First-principles data

DFT (r2SCAN) gives Ba3Ag2Sn4 (space group C2/m) a density of states at the Fermi level of 0.60 per eV per atom.
DFT (r2SCAN) predicts that SrMnRhO6 (space group P312) has a ⟨q_Bader⟩(Sr) of 1.71 e, a ⟨q_Bader⟩(Mn) of 2.01 e, a ⟨q_Bader⟩(Rh) of 1.96 e and a ⟨q_Bader⟩(O) of -0.95 e.
r²SCAN+rVV10+SOC predicts that a Zr2Ti2N3(110) slab (space group C2/m) (9.0 Å film) has a computed electronic band gap of 0.00 eV.
DFT (r2SCAN) gives CaRhGe (space group P21/c) a width of the hyperbolic region of 0.00 eV and an average interband contribution to Im(ε) in the 800–2500 nm range of 31.
r²SCAN+rVV10 gives SrSnBr4 (space group P2/m) a m* of holes at 18° from the normal to (001) of 0.55 m0, a hole effective mass at 18° from the a axis of 3.9 m0 and a hole effective mass along the b axis of 5.3 m0.
PBEsol+DMFT gives Lu2ZnNi2 (space group Immm) (-4.5% uniaxial strain along [100]) a maximum PM-phase persistent d-shell moment of 0.038 μB, a largest equal-time local magnetic moment of any d shell of 0.990 μB and a ratio of the quasiparticle effective mass to the band mass of 1.118.
DFT (r2SCAN) predicts that Ag3Au4Zn2 (space group C2/m) has a computed electronic band gap of 0.00 eV.
r²SCAN+rVV10 predicts that MnRhBi3 (space group Cmmm) (remark: with spin-orbit coupling) has an energy above the lowest-energy combination of other phases of 46 meV/atom.
DFT (r2SCAN) gives CaScGa2 (space group P4/mmm) an E_form of -0.56 eV per atom.
MACE-MPA-0 (machine-learned potential) predicts that calcium selenate (space group I-4) (remark: doubtful: it relaxed to a cell whose proportions differ from the given one's by over 8%) has a VRH shear modulus G of 2.74 GPa, a polycrystalline Young's modulus (Hill) of 7.62 GPa, a C11 of 17.10 GPa, a C12 of 5.60 GPa, a C13 of 10.59 GPa and a C33 of 20.74 GPa.
DFT (r2SCAN) gives YMgAg4Al2 (space group R-3m) a lightness in the CIE L*a*b* color space of 77, an a* value of 10, a CIELAB b* of 2 and a CIELAB chroma of 10.
DD-RSH-CAM predicts that a W-on-Sb substitution (WSb) in BiSb3O9 (space group P2_1/m) (site 2a at 0 0 0) has an E(+/0) - E_VBM of 3.71 eV.